crystal, space group, method, elastic constant C44 [GPa], highest zone-centre vibration of the computed cell [cm⁻¹], Poisson's ratio (Hill average), longitudinal speed of sound in a polycrystal [km/s], transverse speed of sound in a polycrystal [km/s], elastic Debye temperature [K]
Rb3K2AgBi2, R-3m, PET-OMAD-S+D3(BJ) (machine-learned potential), 4.03, 177.8, 0.299, 2.352, 1.259, 126.1